First-principles data

PET-OMat-S (machine-learned potential) run on CrTi₂SiC₄ [P3m1] (remark: without LO-TO splitting) finished: maximum zone-center phonon frequency (no LO-TO splitting) = 754 cm⁻¹
r2SCAN meta-GGA run on TiPN₃ [Amm2] (remark: without LO-TO splitting) finished: maximum zone-center phonon frequency (no LO-TO splitting) = 1100 cm⁻¹
rVV10 run on VPt₃S₃Se₅ [P3m1] (remark: without LO-TO splitting) finished: maximum zone-center phonon frequency (no LO-TO splitting) = 306 cm⁻¹
r2SCAN meta-GGA run on InAu₂Sb [Pm] (remark: without LO-TO splitting) finished: maximum zone-center phonon frequency (no LO-TO splitting) = 142 cm⁻¹
r2SCAN+rVV10 run on BaP [P6̄2m] (remark: without LO-TO splitting) finished: maximum zone-center phonon frequency (no LO-TO splitting) = 437 cm⁻¹
BLYP run on RuPtAgAl [F4̄3m] (remark: without LO-TO splitting) finished: maximum zone-center phonon frequency (no LO-TO splitting) = 220 cm⁻¹
PET-OMAD-S (machine-learned potential) run on Mg₂CdZnSe₄ [Amm2] (remark: without LO-TO splitting) finished: maximum zone-center phonon frequency (no LO-TO splitting) = 293 cm⁻¹
r2SCAN+rVV10 run on Nb2O5 [P21/m] (remark: without LO-TO splitting) finished: maximum zone-center phonon frequency (no LO-TO splitting) = 980 cm⁻¹; vs observed: Nb2O5 (H, P2/m): highest zone-centre phonon 995 cm⁻¹ (298 K)
SevenNet-l3i5 (machine-learned potential) run on CaLaPt [Cmcm] (remark: without LO-TO splitting) finished: maximum zone-center phonon frequency (no LO-TO splitting) = 160 cm⁻¹
SevenNet-l3i5 (machine-learned potential) run on Cu₂Ti₃O₈ [C2/m] (remark: without LO-TO splitting) finished: maximum zone-center phonon frequency (no LO-TO splitting) = 683 cm⁻¹
HSE06+D3 run on HfZrS₂Se₂ [Cm], uniaxial strain ε = +3% along [010] (remark: without LO-TO splitting) finished: maximum zone-center phonon frequency (no LO-TO splitting) = 308 cm⁻¹
r2SCAN meta-GGA run on AgBi₃S₆ [P1̄], uniaxial strain ε = -1.6% along [010] (remark: without LO-TO splitting) finished: maximum zone-center phonon frequency (no LO-TO splitting) = 333 cm⁻¹
r2SCAN+U run on CuCoV₄O₁₂ [P1] (remark: without LO-TO splitting) finished: maximum zone-center phonon frequency (no LO-TO splitting) = 963 cm⁻¹
r2SCAN meta-GGA run on alpha-Al₄SiC₄ (remark: without LO-TO splitting) finished: maximum zone-center phonon frequency (no LO-TO splitting) = 913 cm⁻¹
PET-OMat-S (machine-learned potential) run on CaAgIn [I4/mmm] (remark: without LO-TO splitting) finished: maximum zone-center phonon frequency (no LO-TO splitting) = 175 cm⁻¹
PET-OMAD-S+D3(BJ) (machine-learned potential) run on SbVO₄ [I4₁/a] (remark: without LO-TO splitting) finished: maximum zone-center phonon frequency (no LO-TO splitting) = 772 cm⁻¹
r2SCAN meta-GGA run on Cd₄SSe₂Te [P3m1] (remark: without LO-TO splitting) finished: maximum zone-center phonon frequency (no LO-TO splitting) = 272 cm⁻¹
r2SCAN meta-GGA run on Ca5B3O9F [Cm], at 8 GPa (remark: without LO-TO splitting) finished: maximum zone-center phonon frequency (no LO-TO splitting) = 1398 cm⁻¹
DFT (PBEsol) run on Rb₂In₂As₂O [C2/m] (remark: without LO-TO splitting) finished: maximum zone-center phonon frequency (no LO-TO splitting) = 563 cm⁻¹
PET-OMat-S (machine-learned potential) run on SrZnGa [Imm2] (remark: without LO-TO splitting) finished: maximum zone-center phonon frequency (no LO-TO splitting) = 163 cm⁻¹
HSE06 hybrid DFT run on MoZnB₄ [Immm] (remark: without LO-TO splitting) finished: maximum zone-center phonon frequency (no LO-TO splitting) = 937 cm⁻¹
MACE-MPA-0 (machine-learned potential) run on Ag₂InAlS₂Se₂ [P1] (remark: without LO-TO splitting) finished: maximum zone-center phonon frequency (no LO-TO splitting) = 394 cm⁻¹
DFT (PBEsol) run on TiSi [P4/mmm], on the lattice of TiAl (remark: without LO-TO splitting) finished: maximum zone-center phonon frequency (no LO-TO splitting) = 271 cm⁻¹
r2SCAN meta-GGA run on Hf6N2O [P-31m], at 7.5 GPa (remark: without LO-TO splitting) finished: maximum zone-center phonon frequency (no LO-TO splitting) = 551 cm⁻¹